Crystal  Space group  Case  Method  Result
LiPdGa2  No. 225  -  r2SCAN meta-GGA  reflectivity at 450 nm 59 %; reflectivity at 550 nm 54 %; reflectivity at 633 nm 52 %; reflectivity at 650 nm 54 %
Cd3Se2S  No. 9  -  r2SCAN with spin–orbit coupling  intrinsic conductivity normalised by the relaxation time τ at 600 K 7.3e-05 ×10¹⁸ per Ω m s; intrinsic conductivity normalised by the relaxation time τ at 900 K 0.0054 ×10¹⁸ per Ω m s
ordered W0.625Mo0.375  No. 123  -  r2SCAN meta-GGA  ε″ (interband, 3 eV) 25; ε″ (interband, 5 eV) 26
YRu3B2  P6/mmm  -  r2SCAN meta-GGA  4d-projected local density of states at the Fermi level per eV per yttrium atom 0.15; 4d-projected local density of states at the Fermi level per eV per ruthenium atom 1.01; 2p-projected local density of states at the Fermi level per eV per boron atom 0.13
SrSnCl4  No. 119  -  r2SCAN+rVV10 shifted to the HSE06 gap  n(E ⊥ c) at 589 nm 2.15; n (E ∥ c, λ = 589 nm) 1.88
Ruddlesden–Popper Sr3Ti2O7  No. 139  Al at the Ti position, at the chemical potential limit most favorable to the defect  r2SCAN with HSE06 band edges  formation energy in the -1 charge state with the Fermi level at the valence band maximum 1.54 eV
TiTe5  Cmcm  -  r2SCAN+rVV10  calculated electronic band gap 0.00 eV
HfZrZn2Ga4  No. 139  +0.5% (110) biaxial strain  BLYP  DOS within ~0.2 eV of E_F 0.281 states/eV per atom